Computed values

* Na2HgO2 (space group I4/mmm): r²SCAN volumetric mass density 6.00 g/cc